[r²SCAN] tetragonal AgMg₂Sc₂ [No. 139]: root mean square Fermi speed = 0.47 ×10⁶ m/s, coupling weighted logarithmic mean phonon energy = 9.2 meV, coupling weighted root mean square phonon energy = 15 meV, lambda times mean square phonon energy = 90 meV², phonon energy below which half of lambda lies = 7.0 meV, highest phonon energy = 32 meV
[r²SCAN] tetragonal ZnCo [No. 129]: permittivity at 633 nm (ε1) = -6.0, permittivity at 633 nm (ε2) = 18